First-principles data

Formula & Symmetry & System & Theory & Remark & Result \\
\hline
Hf$_{2}$AuC & P6$_{3}$/mmc, hexagonal & - & DFT (r2SCAN) & - & Drude plasma energy ħΩ_p 3.98 eV; Fermi velocity v$_{F}$ (rms) 3.65 ×10⁵ m/s; bulk resistivity × electron mean free path 12.2 ×10⁻¹⁶ Ω m²; minimum plasma energy ħω_p 3.50 eV; ħω_p (max) 4.20 eV; ρλ product along the best axis 11.1 ×10⁻¹⁶ Ω m² \\
La$_{3}$ScAl$_{8}$ & P3m1, trigonal & - & DFT (r2SCAN) & - & shear elastic modulus 47.8 GPa; E-modulus 118 GPa; Poisson ratio 0.23; density 4.37 g cm⁻³; hydrostatic bulk modulus 72.7 GPa; universal anisotropy index A^U 0.08 \\
C$_{8}$H$_{14}$O$_{4}$ & P1, triclinic & -1% biaxial strain in the (010) plane & HSE06+BSE & - & lowest direct exciton binding energy 4.048 eV; energy of the first bright exciton 5.943 eV; n at 589 nm including e–h interaction 1.653 \\
Na$_{4}$DyPu$_{3}$S$_{8}$ & R$\bar{3}$m, rhombohedral & - & DFT (r2SCAN) & 4f levels left out & E above hull 0.0 meV atom⁻¹; density 5.49 g cm⁻³; total moment (4f moments not included) 15.00 μB per formula unit \\
CsRbNiCl$_{4}$ & P2$_{1}$/m, monoclinic & - & r2SCAN+U+rVV10 & - & Cl 3p electron count per atom (filled states) 5.7; Cl 3p-band center vs. VBM (occupied states) -1.43 eV \\
Sr$_{2}$CaSe$_{3}$ & P$\bar{3}$m1, trigonal & hole-type charge carriers & HSE06 with spin–orbit coupling & - & S (300 K, doping 1e+18 cm⁻³) 489 uV/K; S (300 K, doping 1e+19 cm⁻³) 294 uV/K; S (300 K, doping 1e+20 cm⁻³) 121 uV/K \\
TaVO$_{5}$ & P2$_{1}$/c, monoclinic & Si$_{V}$, site 4e at 0.15 0.74 0.56 & r2SCAN with HSE06 band edges & further charges may be stable & ZPL of the conduction-band-to-defect transition (initial charge state 0) 2.67 eV; lattice relaxation energy for electron capture by the 0 charge state 1.41 eV; mean phonon energy E$_{ph}$ for capture of an electron by the 0 charge state 65 meV; lower limit on the Huang–Rhys factor for electron capture by a center of charge 0 21.7; classical energy barrier to non-radiative electron capture by the defect in charge state 0 0.28 eV; photoluminescence peak energy for radiative recombination of a conduction-band electron with the defect in charge state 0 1.26 eV \\
Ti$_{9}$ZnGa$_{2}$ & P4/mmm, tetragonal & - & DFT (r2SCAN) & - & mean Ti Bader volume 14.1 Å^3; mean Zn Bader volume 21.6 Å^3; mean Ga Bader volume 23.0 Å^3 \\
La4Rh3Si & Pmm2 & - & DFT (r2SCAN) & - & calculated band-gap energy 0.00 eV \\
trigonal SiO$_{2}$(01$\bar{1}$1)/tetragonal Ca$_{4}$Sb$_{2}$O(001) interface & - & - & r2SCAN+rVV10 & - & shortest distance across the interface 2.13 Å \\
IrCuZn$_{2}$ & Cmmm, orthorhombic & - & DFT (r2SCAN) & - & copper electric field gradient (V$_{zz}$) -4.92 ×10²¹ V/m²; asymmetry parameter η of the Cu EFG tensor 0.60; magnitude of the Cu quadrupole coupling constant 26.2 MHz; maximum copper nuclear quadrupole resonance (NQR) frequency 13.8 MHz; zinc electric field gradient (V$_{zz}$) 6.77 ×10²¹ V/m²; asymmetry parameter η of the Zn EFG tensor 0.81 \\
Fr$_{2}$Gd$_{4}$Cu$_{4}$S$_{9}$ & C2/m, monoclinic & - & DFT (r2SCAN) & - & E above hull 6 meV atom⁻¹; density 5.99 g cm⁻³; SOC-corrected formation energy -1.588 eV per atom \\
Sr2InBiAs & P21/m & - & r2SCAN+rVV10 & - & L* value 70; redness (a*) 5; b* coordinate in CIELAB colour space 7; metric chroma C*$_{ab}$ 8 \\
SrAs$_{2}$Se$_{4}$ & P1, triclinic & - & r2SCAN+rVV10 & - & strontium electric field gradient (V$_{zz}$) -3.38 ×10²¹ V/m²; asymmetry parameter η of the Sr EFG tensor 0.34; magnitude of the Sr quadrupole coupling constant 25.0 MHz; maximum strontium nuclear quadrupole resonance (NQR) frequency 4.12 MHz \\
ZrCo3B & Pm-3m & - & GAM & - & Hill-averaged Poisson ratio 0.254; isotropic aggregate V$_{P}$ 6.895 km/s; polycrystalline transverse sound velocity 3.960 km/s; elastic-constant Debye temperature T$_{D}$ 581.6 K \\
LiNi$_{2}$O$_{4}$ & Imma, orthorhombic & - & r2SCAN+U & - & formation energy per atom -1.23 eV per atom \\
Pb$_{3}$Si$_{3}$Ge$_{2}$ & Pmm2, orthorhombic & - & BEEF-vdW & - & cell volume per atom 29.4 Å3/atom \\
Ti$_{3}$Cu & P4/mmm, tetragonal & (110) surface plane, 6.1 Å film & DFT (r2SCAN) & - & surface energy 1.99 J m⁻² \\
Li$_{4}$Mn(BO$_{3}$)$_{2}$ & Pnnm, orthorhombic & - & r2SCAN+U & - & total magnetic moment per atom 0.00 μB/atom \\
Mg$_{7}$NiO$_{8}$ & P4/mmm, tetragonal & neutral V$_{O}$, site 2e at 0 0.5 0.5, O-rich & r2SCAN+U & - & ΔM$_{tot}$ 0.0 Bohr magnetons \\
high-pressure clinoenstatite (MgSiO$_{3}$) & - & Li$_{Mg}$, site 4e at 0 0.73 0.25 & r2SCAN with HSE06 band edges & further charges may be stable & ZPL of the conduction-band-to-defect transition (initial charge state 0) 4.81 eV; lattice relaxation energy for electron capture by the 0 charge state 1.39 eV; mean phonon energy E$_{ph}$ for capture of an electron by the 0 charge state 86 meV; lower limit on the Huang–Rhys factor for electron capture by a center of charge 0 16.2; classical energy barrier to non-radiative electron capture by the defect in charge state 0 2.10 eV; photoluminescence peak energy for radiative recombination of a conduction-band electron with the defect in charge state 0 3.42 eV \\
paralaurionite (Pb(OH)Cl) & - & - & r2SCAN+rVV10 & - & lead electric field gradient (V$_{zz}$) 14.9 ×10²¹ V/m²; asymmetry parameter η of the Pb EFG tensor 0.84; oxygen electric field gradient (V$_{zz}$) 10.4 ×10²¹ V/m²; asymmetry parameter η of the O EFG tensor 0.06; magnitude of the O quadrupole coupling constant 6.42 MHz; maximum oxygen nuclear quadrupole resonance (NQR) frequency 1.93 MHz \\
Ba$_{2}$Pt$_{6}$AlSi & R$\bar{3}$m, rhombohedral & - & DFT (r2SCAN) & - & ε$_{1}$ at 633 nm 2.6; imaginary part of the dielectric function at 633 nm 17 \\
ZnBeSi2N4 & I-4 & - & Boltzmann equation in r2SCAN & - & wave-like tunneling fraction of the lattice thermal conductivity at 300 K from the Boltzmann transport equation with r2SCAN 0.23 %; max-to-min anisotropy ratio of the phonon thermal conductivity at 300 K from r²SCAN BTE calculations 1.25; lowest directional κ$_{L}$ at 300 K (r2SCAN, phonon BTE) 48.90 W/mK; mode-averaged phonon linewidth normalized by frequency at 300 K with the r2SCAN meta-GGA 0.4 %; direction-averaged lattice contribution to the thermal conductivity at 300 K from Boltzmann transport theory at the r2SCAN level 53.00 W/mK \\